Simulation summary

With PBEsol+DMFT at 600 K with a fixed double counting, paramagnetic, we obtain for V₄Fe₃Si (Fmm2) (double counting: fixed, bands: pbesol, kelvin: 600) a computed paramagnetic-phase band gap from dynamical mean-field theory of 0.0 eV, a DMFT mass enhancement of 1.32, a DMFT Sommerfeld coefficient per mole of formula units of 23.4 mJ/(mol K²), a max. long-lived local moment m_z (DMFT, PM phase) of 0.25 μB and a largest equal-time local moment along one axis in DMFT of 1.91 μB.
Calculations on MnPt₇ (Fm3̄m) with PBEsol+DMFT at 600 K with a fixed double counting, paramagnetic yield a computed paramagnetic-phase band gap from dynamical mean-field theory of 0.0 eV, a largest equal-time local moment along one axis in DMFT of 4.25 μB and a DMFT local moment m_loc on long timescales of 4.18 μB.
With r²SCAN+DMFT at 600 K with a fixed double counting, paramagnetic, we obtain for Li2CoN (P-3m1) (double counting: fixed, bands: r2scan, kelvin: 600) a computed paramagnetic-phase band gap from dynamical mean-field theory of 0.0 eV and a largest equal-time local moment along one axis in DMFT of 1.73 μB.
With PBEsol+DMFT at 600 K with a fixed double counting, paramagnetic, we obtain for ThFe₂GeC (Cmcm) (double counting: fixed, bands: pbesol, kelvin: 600) a computed paramagnetic-phase band gap from dynamical mean-field theory of 0.0 eV, a DMFT mass enhancement of 2.00, a DMFT Sommerfeld coefficient per mole of formula units of 27.9 mJ/(mol K²), a max. long-lived local moment m_z (DMFT, PM phase) of 0.85 μB and a largest equal-time local moment along one axis in DMFT of 1.99 μB.
With PBEsol+DMFT at 600 K with a fixed double counting, paramagnetic, we obtain for ZrTi₂S (Cmcm) a computed paramagnetic-phase band gap from dynamical mean-field theory of 0.0 eV, a DMFT mass enhancement of 1.19, a DMFT Sommerfeld coefficient per mole of formula units of 7.2 mJ/(mol K²), a largest equal-time local moment along one axis in DMFT of 1.65 μB and a max. long-lived local moment m_z (DMFT, PM phase) of 0.16 μB.
With PBEsol+DMFT at 600 K with a fixed double counting, paramagnetic, we obtain for MoMnC (Pna2₁) (double counting: fixed, bands: pbesol, kelvin: 600) a computed paramagnetic-phase band gap from dynamical mean-field theory of 0.0 eV, a max. long-lived local moment m_z (DMFT, PM phase) of 2.05 μB and a largest equal-time local moment along one axis in DMFT of 2.73 μB.
Calculations on Nb₃V₂Te₄ (C2/m) (double counting: fixed, bands: pbesol, kelvin: 600) with PBEsol+DMFT at 600 K with a fixed double counting, paramagnetic yield a computed paramagnetic-phase band gap from dynamical mean-field theory of 0.0 eV, a DMFT mass enhancement of 3.05, a DMFT Sommerfeld coefficient per mole of formula units of 54.4 mJ/(mol K²), a max. long-lived local moment m_z (DMFT, PM phase) of 1.32 μB and a largest equal-time local moment along one axis in DMFT of 2.22 μB.
Calculations on Mn2Ga3 (P4/m) with PBEsol+DMFT at 600 K with a fixed double counting, paramagnetic yield a computed paramagnetic-phase band gap from dynamical mean-field theory of 0.0 eV, a largest equal-time local moment along one axis in DMFT of 3.16 μB and a max. long-lived local moment m_z (DMFT, PM phase) of 2.83 μB.
Calculations on Ti₃C₂H (R3m) with PBEsol+DMFT at 600 K with a fixed double counting, paramagnetic yield a computed paramagnetic-phase band gap from dynamical mean-field theory of 0.0 eV, a DMFT mass enhancement of 1.13, a DMFT Sommerfeld coefficient per mole of formula units of 6.6 mJ/(mol K²), a largest equal-time local moment along one axis in DMFT of 1.56 μB and a max. long-lived local moment m_z (DMFT, PM phase) of 0.10 μB.
Calculations on full-Heusler Co₂FeGe with PBEsol+DMFT at 600 K with a fixed double counting, paramagnetic yield a computed paramagnetic-phase band gap from dynamical mean-field theory of 0.0 eV, a largest equal-time local moment along one axis in DMFT of 2.76 μB and a max. long-lived local moment m_z (DMFT, PM phase) of 2.57 μB.
With r²SCAN+DMFT at 600 K with J = 0.6 eV and a fixed double counting, paramagnetic, we obtain for YFe₄Al₈ (I4/mmm) (j: 0.6, double counting: fixed, bands: r2scan, kelvin: 600) a computed paramagnetic-phase band gap from dynamical mean-field theory of 0.0 eV, a max. long-lived local moment m_z (DMFT, PM phase) of 0.70 μB and a largest equal-time local moment along one axis in DMFT of 1.74 μB.
Calculations on Ti₆C₅ (C2/m) with r²SCAN+DMFT at 600 K with a fixed double counting, paramagnetic yield a computed paramagnetic-phase band gap from dynamical mean-field theory of 0.0 eV, a DMFT mass enhancement of 1.10, a DMFT Sommerfeld coefficient per mole of formula units of 7.0 mJ/(mol K²), a largest equal-time local moment along one axis in DMFT of 1.50 μB and a max. long-lived local moment m_z (DMFT, PM phase) of 0.05 μB.
Calculations on SrCa₃Ti₃VN₈ (Pmm2) (double counting: fixed, bands: pbesol, kelvin: 600) with PBEsol+DMFT at 600 K with a fixed double counting, paramagnetic yield a computed paramagnetic-phase band gap from dynamical mean-field theory of 0.0 eV, a DMFT mass enhancement of 1.95, a DMFT Sommerfeld coefficient per mole of formula units of 12.5 mJ/(mol K²), a max. long-lived local moment m_z (DMFT, PM phase) of 0.61 μB and a largest equal-time local moment along one axis in DMFT of 1.68 μB.
Calculations on HfMnAl (Amm2) with r²SCAN+DMFT at 600 K with a fixed double counting, paramagnetic yield a computed paramagnetic-phase band gap from dynamical mean-field theory of 0.0 eV, a largest equal-time local moment along one axis in DMFT of 2.42 μB and a DMFT local moment m_loc on long timescales of 1.46 μB.
With PBEsol+DMFT at 600 K with a fixed double counting, paramagnetic, we obtain for CoPd₆PtSi₄ (P6̄2m) (double counting: fixed, bands: pbesol, kelvin: 600) a computed paramagnetic-phase band gap from dynamical mean-field theory of 0.0 eV, a DMFT mass enhancement of 2.62, a DMFT Sommerfeld coefficient per mole of formula units of 64.8 mJ/(mol K²), a max. long-lived local moment m_z (DMFT, PM phase) of 1.09 μB and a largest equal-time local moment along one axis in DMFT of 1.63 μB.
Calculations on Ni₄AlSi₃ (Pm) with r²SCAN+DMFT at 600 K with a fixed double counting, paramagnetic yield a computed paramagnetic-phase band gap from dynamical mean-field theory of 0.0 eV, a DMFT mass enhancement of 1.11, a DMFT Sommerfeld coefficient per mole of formula units of 4.3 mJ/(mol K²), a largest equal-time local moment along one axis in DMFT of 0.95 μB and a max. long-lived local moment m_z (DMFT, PM phase) of 0.04 μB.